- CdZnO2 (Pmc21, no. 26): PBE volume of the unit cell 116.5 Å³, number of formula units Z 2
- CsRbSi2H4 (P1, no. 1): r²SCAN volume of the unit cell 203.7 Å³, number of atoms in the cell 8
- HfZrCoAs (P21/m, no. 11): PET-OMat-S (machine-learned potential) volume of the unit cell (8 atoms) 140.2 Å³
- CuAu2Zn (P4mm, no. 99): r2SCAN+rVV10 volume of the unit cell 59.87 Å³, number of atoms in the cell 4
- Al4As3P (P-43m, no. 215): PBEsol volume of the unit cell 177.7 Å³, number of formula units Z 1
- Nb3RuCN2 (Imm2): PBEsol volume of the unit cell 161.2 Å³, number of atoms in the cell 14
- CaCuO2 (Cmmm): PBEsol volume of the unit cell (16 atoms) 189.6 Å³
- Cs2ZnSiTe4 (Fddd, no. 70): r2SCAN+rVV10 volume of the unit cell (Z = 8) 2533 Å³
- Mg3SeTe2 (C222, no. 21): PBE volume of the unit cell 337.5 Å³, number of formula units Z 2
- cubic Laves phase HfV2: optB88-vdW volume of the unit cell (24 atoms) 391.1 Å³, volume per atom 16.30 Å³
- HgCdTe2 (R3m, no. 160): vdW-DF3-opt2 volume of the unit cell (hexagonal axes) 423.5 Å³, number of formula units Z 3
- Na (Im-3m, no. 229): PBEsol volume of the unit cell 72.69 Å³, number of atoms in the cell 2